Formula; Space group; System; Functional; Calculated band gap [eV]
Sr2MgO2(SO4); P-1; -; DFT (r2SCAN); 4.5
Na4HgAs2; No. 166; -; hybrid DFT (HSE06); 1.2
B8P6SbAs; No. 38; uniaxial [001] strain of -3.6%, laterally clamped; evGW0@PBEsol; 1.1
Na3VP3O9N; P213; -; hybrid DFT (HSE06); 3.4